Computed values

1. NbOsSb [F-43m]: HSE12 unit cell volume 232.7 Å³, number of formula units Z 4
2. MgAl$_{2}$ [Fd-3m]: MACE-MPA-0 (machine-learned potential) unit cell volume 450.1 Å³, number of formula units Z 8
3. InGa2P3 [P3m1]: PET-OMat-S (machine-learned potential) unit cell volume (12 atoms) 272.5 Å³
4. Re$_{5}$Co [Cmmm]: r2SCAN meta-GGA volume of the conventional unit cell 167.9 Å³, number of formula units Z 2
5. Ge$_{5}$C$_{3}$ [Cm]: PET-MAD-S 1.6 (machine-learned potential) unit-cell volume (16 atoms) 231.9 Å³
6. SmPO$_{4}$ [P2$_{1}$/c]: PBE+D3 unit-cell volume (24 atoms) 286.8 Å³
7. CdAsO$_{2}$Cl [P2$_{1}$/m]: r2SCAN meta-GGA cell volume V 169.5 Å³, number of formula units Z 2, volume per atom 16.95 Å³
8. W2ReOs4BeB2 [P2/m]: r2SCAN meta-GGA unit cell volume (Z = 2) 242.2 Å³
9. Ag$_{2}$GaBS$_{4}$ [I-4]: r²SCAN+D3(BJ) unit cell volume (16 atoms) 295.6 Å³
10. LiAg$_{3}$O$_{2}$ [Ibam]: PBEsol+D3 unit cell volume (Z = 4) 319.2 Å³
11. ordered Si$_{0.5}$Ge$_{0.5}$ [P-3m1]: DFT (PBEsol) cell volume V (8 atoms) 169.8 Å³, volume per atom 21.22 Å³
12. CaIr$_{2}$Sn$_{2}$ [P4/nmm]: PET-MAD-S 1.6 (machine-learned potential) cell volume V (Z = 2) 213.9 Å³, volume per atom 21.39 Å³
13. GeS$_{2}$ [P4$_{2}$/nmc]: r²SCAN+D3(BJ) cell volume V (6 atoms) 132.5 Å³
14. Pb2In2O5 [P4/mmm]: SCAN+rVV10 unit cell volume 138.2 Å³, number of atoms in the cell 9
15. CaPdNiP2 [F222]: PET-OMat-S (machine-learned potential) cell volume 314.6 Å³, number of atoms in the cell 20
16. Mg$_{4}$GeSiO$_{8}$ [P3m1]: r2SCAN meta-GGA cell volume V 149.1 Å³, number of formula units Z 1
17. Sc$_{3}$AlN$_{4}$ [Pm]: DFT (PBE) conventional cell volume 102.4 Å³, number of formula units Z 1
18. SmCd$_{3}$ [Pm-3m]: r2SCAN meta-GGA unit cell volume (Z = 1) 98.36 Å³
19. SnPb$_{4}$Ge$_{5}$ [R3m]: r2SCAN meta-GGA unit cell volume (hexagonal axes) 939.3 Å³, number of formula units Z 3
20. CsCl-type IrAl: DFT (PBEsol) volume of the unit cell 26.70 Å³, number of atoms in the cell 2
21. ZrBr [R-3m]: r²SCAN+rVV10 unit cell volume (hexagonal axes) 301.1 Å³, number of formula units Z 6
22. Ag$_{5}$Bi$_{3}$O$_{12}$ [R-3]: r2SCAN meta-GGA unit-cell volume (hexagonal axes, 60 atoms) 810.0 Å³
23. RuPdSi$_{2}$ [Pmn2$_{1}$]: DFT (PBE) cell volume V (8 atoms) 113.4 Å³
24. BaPdP$_{2}$ [Cmcm]: PET-MAD-S 1.6 (machine-learned potential) unit-cell volume 342.0 Å³, number of atoms in the cell 16